{"formula": "orthorhombic TaPtTe5", "sg": "Cmcm", "xc": "r²SCAN+D4", "unit cell volume [Å³]": 798.6, "number of atoms in the cell": 28}
{"formula": "PdTa2S4Se2", "sg": "C2/m", "xc": "PBE+D3(BJ)", "unit cell volume [Å³]": 351.2, "number of formula units Z": 2}
{"formula": "orthorhombic MnCoIr", "sg": "Imma", "xc": "SevenNet-l3i5 (machine-learned potential)", "remark": "not the ground state", "unit cell volume (Z = 4) [Å³]": 165.1}
{"formula": "rhombohedral Cs6Rb8Si4Te3F24", "sg": "R-3m", "xc": "r2SCAN", "unit cell volume (hexagonal axes, 135 atoms) [Å³]": 3401}
{"formula": "cubic Pt3Mg7", "sg": "Im-3m", "xc": "MACE-MPA-0 (machine-learned potential)", "unit cell volume [Å³]": 805.2, "number of atoms in the cell": 40}
{"formula": "orthorhombic Rb2WO4", "sg": "Pnma", "xc": "r²SCANh", "unit cell volume [Å³]": 579.6, "number of atoms in the cell": 28, "volume per atom [Å³]": 20.70}
{"formula": "tetragonal Ni2Co3", "sg": "I4/mmm", "xc": "PET-OMat-S (machine-learned potential)", "unit cell volume [Å³]": 108.1, "number of formula units Z": 2, "volume per atom [Å³]": 10.81}
{"formula": "CsCl-type LuPd", "sg": "Pm-3m", "xc": "PBE", "unit cell volume (2 atoms) [Å³]": 40.92}
{"formula": "tetragonal GaAlP2", "sg": "P-4m2", "xc": "GFN1-xTB (tight binding)", "unit cell volume [Å³]": 87.70, "number of formula units Z": 1, "volume per atom [Å³]": 21.92}
{"formula": "monoclinic Hg4Tl8TeSeO2", "sg": "C2/m", "xc": "PBEsol", "unit cell volume [Å³]": 889.6, "number of atoms in the cell": 32}
{"formula": "Ga4TeS3", "sg": "P3m1", "xc": "r²SCAN+D3(BJ)", "unit cell volume [Å³]": 189.3, "number of formula units Z": 1}
{"formula": "orthorhombic Fe3Zn", "sg": "Cmmm", "xc": "PET-OMat-S (machine-learned potential)", "unit cell volume [Å³]": 88.36, "number of atoms in the cell": 8}
{"formula": "Sr4LaO(BO3)3", "sg": "Cm", "xc": "r2SCAN", "unit cell volume [Å³]": 525.2, "number of atoms in the cell": 36, "volume per atom [Å³]": 14.59}
{"formula": "cubic ordered Si0.125Ge0.875", "sg": "P-43m", "xc": "PBE", "unit cell volume (8 atoms) [Å³]": 188.0}
{"formula": "trigonal YIn3Ga2N6", "sg": "P3m1", "xc": "r2SCAN", "unit cell volume (12 atoms) [Å³]": 142.7}
{"formula": "rhombohedral ScAl3O3N2", "sg": "R3m", "xc": "r2SCAN", "unit cell volume (hexagonal axes, Z = 3) [Å³]": 280.8}
{"formula": "MgSiP2", "sg": "Pna21", "xc": "PBE", "unit cell volume [Å³]": 340.3, "number of formula units Z": 4}
{"formula": "half-Heusler TiPtSn", "sg": "F-43m", "xc": "r²SCAN+D3", "unit cell volume (Z = 4) [Å³]": 233.6}
{"formula": "wurtzite GaP", "sg": "P6_3mc", "xc": "GFN1-xTB (tight binding)", "unit cell volume (Z = 2) [Å³]": 90.16}
{"formula": "cubic CaNb2O6", "sg": "Pm-3", "xc": "HSE06", "unit cell volume [Å³]": 468.4, "number of formula units Z": 4}
{"formula": "chrysene (C18H12)", "xc": "HSE06+D3", "unit cell volume (Z = 4) [Å³]": 1139}
{"formula": "Ag2ZnCl4", "sg": "I-4", "xc": "r²SCAN+SOC", "unit cell volume (14 atoms) [Å³]": 357.6, "volume per atom [Å³]": 25.54}
{"formula": "rhombohedral Ba3Zn3SbAs2H3", "sg": "R3", "xc": "HSE06", "unit cell volume (hexagonal axes, 36 atoms) [Å³]": 780.1}
{"formula": "Ga2Al4NAs5", "sg": "P3m1", "xc": "PBEsol", "unit cell volume (Z = 1) [Å³]": 247.2}